First-principles data

SevenNet-l3i5 (machine-learned potential) predicts that Na2KTe3 (P-62m) has a unit cell volume (Z = 2) of 443.0 Å³.
PBEsol predicts that CrPd$_3$Co$_2$O$_6$ (C2/m) has a unit cell volume of 248.1 Å³ and a number of formula units Z of 2.
PBEsol gives CsCo$_2$P$_2$ (I4/mmm) a unit cell volume (Z = 2) of 189.3 Å³.
vdW-DF-C09 gives BaTl2 (P63/mmc) a unit cell volume (Z = 2) of 199.2 Å³ and a volume per atom of 33.21 Å³.
PBEsol gives alpha-TeO$_2$ a unit cell volume of 173.1 Å³ and a number of atoms in the cell of 12.
r2SCAN0 gives BeMgZn$_2$Te$_4$ (P$\bar{4}$2m) a unit cell volume (Z = 1) of 223.6 Å³.
LDA gives HgPb (R$\bar{3}$m) a unit cell volume (hexagonal axes) of 155.1 Å³ and a number of formula units Z of 3.
r2SCAN gives K2CdCl4 (C2/m) a unit cell volume of 382.2 Å³ and a number of atoms in the cell of 14.
GFN1-xTB (tight binding) gives In$_2$GaAlN$_4$ (Pm) a unit cell volume (8 atoms) of 119.0 Å³.
r2SCAN gives Ag$_2$RuNbO$_6$ (R$\bar{3}$) a unit cell volume (hexagonal axes) of 786.0 Å³ and a number of atoms in the cell of 60.
r2SCAN gives Pt$_3$S$_8$ (R$\bar{3}$) a unit cell volume (hexagonal axes) of 602.5 Å³ and a number of formula units Z of 3.
r2SCAN predicts that YZnAl (Pnma) has a unit cell volume (Z = 4) of 244.9 Å³.
r2SCAN+rVV10 gives RhOCl$_2$ (Immm) a unit cell volume (Z = 2) of 143.5 Å³ and a volume per atom of 17.94 Å³.
r2SCAN+rVV10 predicts that half-Heusler MgPdSb (F-43m) has a unit cell volume of 246.7 Å³ and a number of atoms in the cell of 12.
r2SCAN gives ScCo$_2$B$_2$C (I4/mmm) a unit cell volume (Z = 2) of 119.4 Å³ and a volume per atom of 9.950 Å³.
MACE-MPA-0+D3(BJ) (machine-learned potential) gives TiZr3S4Se4 (P3m1) a unit cell volume of 271.4 Å³ and a number of atoms in the cell of 12.
PBE predicts that trigonal Se (P3$_1$21) (remark: doubtful) has a unit cell volume (3 atoms) of 86.89 Å³.
MACE-MPA-0 (machine-learned potential) gives diamond cubic Si a unit cell volume (8 atoms) of 163.4 Å³ and a volume per atom of 20.43 Å³.
LDA gives NiMo (Pm$\bar{3}$m) a unit cell volume of 25.25 Å³ and a number of formula units Z of 1.
optB88-vdW predicts that SrFePtP2 (I-4m2) has a unit cell volume of 180.9 Å³ and a number of formula units Z of 2.
PBE+D3(BJ) gives zinc-blende ZnTe a unit cell volume (Z = 4) of 225.8 Å³ and a volume per atom of 28.23 Å³.
PET-OMAD-S (machine-learned potential) gives WHfO$_4$ (Cmmm) a unit cell volume of 141.8 Å³, a number of formula units Z of 2 and a volume per atom of 11.81 Å³.
PBEsol gives PtNi$_3$Ge$_2$Si$_2$ (Amm2) a unit cell volume (Z = 2) of 209.8 Å³.
MACE-MPA-0 (machine-learned potential) predicts that BaPd3Ga2 (P6/mmm) has a unit cell volume (Z = 1) of 119.2 Å³.
MACE-MPA-0 (machine-learned potential) predicts that CdZnSnO4 (Pmma) has a unit cell volume of 187.3 Å³, a number of atoms in the cell of 14 and a volume per atom of 13.38 Å³.
N12 predicts that ZnHg$_3$S$_4$ (Amm2) has a unit cell volume (16 atoms) of 383.4 Å³ and a volume per atom of 23.96 Å³.
PET-OMat-S (machine-learned potential) predicts that Pt$_2$Al$_3$ (P$\bar{3}$m1) has a unit cell volume of 81.41 Å³ and a number of atoms in the cell of 5.
rigid-ion Morse (force field) predicts that GeSi2O6 (C2) has a unit cell volume of 247.3 Å³, a number of atoms in the cell of 18 and a volume per atom of 13.74 Å³.
PBEsol gives Ag$_2$Au$_2$SnSb (P4mm) a unit cell volume of 119.5 Å³ and a number of formula units Z of 1.
r2SCAN predicts that Li3Cl2At (Imm2) has a unit cell volume of 299.2 Å³ and a number of formula units Z of 2.
r2SCAN gives Mg$_5$Ga$_6$ (Cmmm) a unit cell volume (Z = 2) of 432.7 Å³.
rigid-ion Morse (force field) predicts that Sr$_2$ZrTiO$_6$ (Fm$\bar{3}$m) has a unit cell volume of 525.8 Å³ and a number of formula units Z of 4.